Crystal & Symmetry & Functional & Result \\
\hline
Li2 Sc1 Se4 Y1 & No. 10 & r2SCAN & atomic volume 21.9 Å3/atom \\
IrI3 & C2/m & r2SCAN+rVV10 shifted to the HSE06 gap & calculated absorption onset relative to the band gap 0.15 eV; photon energy at which the direct absorption coefficient reaches 10 μm⁻¹ 2.68 eV; α_direct at λ = 589 nm 0.00 per μm; ideal solar conversion efficiency of a 0.5 micron thick PV cell without phonon-assisted absorption 13.7 % \\
Ta12 V1 & No. 166 & r2SCAN & ρλ product along the least favorable axis 21.4 ×10⁻¹⁶ Ω m² \\
MgHgTe2 & R-3m & r2SCAN+rVV10 & atomic volume 27.2 Å3/atom \\